DFT results

- Al4 As4 S1 Zn1 in No. 160: DFT-PBEsol cell volume V (hexagonal axes, 30 atoms) 665.2 Å³
- CaLaAuSi3 in P6/mmm: DFT-r2SCAN cell volume V (24 atoms) 524.9 Å³
- Ge1 Sb2 Se4 in No. 160: rev-vdW-DF2 cell volume V (hexagonal axes) 545.4 Å³, number of formula units Z 3, volume per atom 25.97 Å³
- Ac2 Co1 Ni1 O6 in No. 148: r2SCAN+U cell volume V (hexagonal axes) 359.4 Å³, number of formula units Z 3, volume per atom 11.98 Å³